First-principles data

compound & space group & method & result \\
\hline
NiIn$_{4}$ & Im$\bar{3}$m & DFT (r2SCAN) & mean Bader charge (Ni) -0.42 e; mean Bader charge (In) 0.10 e \\
C$_{4}$H$_{8}$Cl$_{2}$CuN$_{2}$O$_{4}$ & C2/c & r2SCAN+rVV10 & elastic constant (C44) 15.4 GPa; elastic constant (C55) 11.1 GPa; elastic constant (C66) 14.5 GPa; elastic constant (C15) 4.6 GPa; elastic constant (C25) -2.5 GPa; elastic constant (C35) -0.2 GPa \\